Computed values

r2SCAN predicts that a (103) slab of Au<sub>7</sub>ZnAl<sub>2</sub> [I4/mmm] has a workfunction of 4.79 eV.
N12 predicts that LiZnAs (lithium zinc arsenide) [P4/nmm] has a bulk modulus of 48 GPa.
r2SCAN+rVV10 gives In<sub>2</sub>SiSeS<sub>2</sub> [C2/m] a distance to the convex hull of 132 meV per atom, a cohesion energy of 3.67 eV per atom and a crystal density of 4.25 g/cc.
r2SCAN gives CaZnF5 [C2/c] a Fermi-level density of states of 0.23 per eV per atom.
r2SCAN with spin–orbit coupling predicts that Ge<sub>4</sub>Se<sub>3</sub>S [Pmn2<sub>1</sub>] (remark: The undoped crystal's own electrons and holes change the coefficient by 10 μV/K or more up to 10¹⁸ per cm³ at 900 K, and the second set's often at heavier doping and lower temperature too. Those values hang on the gap, and on giving electrons and holes the same relaxation time. r2SCAN usually makes a gap too narrow. HSE06 gives these bands a gap of 1.11 eV) has a σ<sub>a</sub>/τ (undoped, 600 K) of 0.0024 ×10¹⁸ per Ω m s, a σ<sub>a</sub>/τ (undoped, 900 K) of 0.099 ×10¹⁸ per Ω m s, an intrinsic b-axis conductivity per unit relaxation time (σ<sub>b</sub>/τ) at T = 600 K of 0.0014 ×10¹⁸ per Ω m s, an intrinsic b-axis conductivity per unit relaxation time (σ<sub>b</sub>/τ) at T = 900 K of 0.055 ×10¹⁸ per Ω m s, a ratio of c-axis electrical conductivity to relaxation time at 600 K without doping of 0.00090 ×10¹⁸ per Ω m s and a ratio of c-axis electrical conductivity to relaxation time at 900 K without doping of 0.035 ×10¹⁸ per Ω m s.
r2SCAN+rVV10 predicts that RbTbSeS [R3m] has a density of states effective mass for electrons of 1.3 m0, an effective DOS N<sub>c</sub> (T = 300 K) of 3.9e+19 cm⁻³, an energy difference between the first and second conduction bands of 2.51 eV, a m<sub>h</sub> of 0.79 m0, a hole density-of-states effective mass of 1.6 m0 and an effective density of states in the valence band at 300 K of 5.2e+19 cm⁻³.
r2SCAN+U predicts that PbFeCr<sub>2</sub>F<sub>8</sub> [P-1] has a local magnetic moment on Fe of -3.48 μ_B and a local magnetic moment on Cr of 3.05 μ_B.
HSE06 with spin–orbit coupling gives electrons in CsNbF6 [R-3] (remark: The electrons are so heavy that they may hop rather than move in bands, which the calculation assumes) a S at carrier concentration 1e+18 cm⁻³ and T = 900 K of -879 uV/K, a S at carrier concentration 1e+19 cm⁻³ and T = 900 K of -680 uV/K, a S at carrier concentration 1e+20 cm⁻³ and T = 900 K of -482 uV/K and a S at carrier concentration 1e+21 cm⁻³ and T = 900 K of -281 uV/K.
r2SCAN gives YCo2B2 [Fddd] a formation energy of -0.47 eV per atom.
r2SCAN+rVV10 shifted to the HSE06 gap gives HfS2 [R-3m] an ordinary refractive index at 589 nm of 3.16 and a refractive index at 589 nm for light polarized along c of 2.63. In the lab, HfS2 (P-3m1) shows a refractive index of 2.49.
r2SCAN gives La<sub>2</sub>Y<sub>2</sub>O<sub>4</sub>TeSe [Amm2] (+1% biaxial strain in the (001) plane) an ε<sub>s</sub> of 31.0.
r2SCAN+rVV10 gives Sr<sub>2</sub>Pt<sub>3</sub>AgBi<sub>4</sub> [P-4m2] a wavelength of the reflectance dip of 530 nm and a reflectance at the dip minimum of 39 %.
r2SCAN+rVV10 with HSE06 band edges gives ML InSe contacted by Ru (10-11) (remark: the sheet didn't stay whole; this method failed a lab check: a barrier's change between two contacts, against spectra) an electron barrier height of 1.02 eV and a hole barrier height of 1.392 eV.
LAK gives hexagonal close-packed aluminum (+1.8% shear strain between [0001] and [11-20]) a near-Fermi-level density of states (DOS, window half-width ≈ 0.2 eV) of 0.379 states/eV per atom and an average v<sub>F</sub> of 15.09 10⁵ m/s.
r2SCAN gives Nb2AlC MAX phase [P63/mmc] a formation energy of -0.63 eV per atom.
HSE06 predicts that Cu<sub>3</sub>V<sub>4</sub>O<sub>12</sub> [Cm] has a max abs(m) in Cu atomic spheres of 0.72 μ_B and a max abs(m) in V atomic spheres of 0.65 μ_B.